{"compound": "Sb1.267Bi0.733Te3", "space_group": "R-3m", "system": "statistically disordered mixed crystal", "method": "r²SCAN+rVV10", "formation energy from the elements [eV/atom]": -0.18}
{"compound": "AlMgZnSbO6", "space_group": "R3", "method": "r2SCAN", "formation energy from the elements [eV/atom]": -2.30}
{"compound": "Hf3Os2Au2", "space_group": "P4/mmm", "method": "r2SCAN", "formation energy from the elements [eV/atom]": -0.66}
{"compound": "Sr2CuZrS5", "space_group": "Cmc21", "method": "r2SCAN", "formation energy from the elements [eV/atom]": -1.73}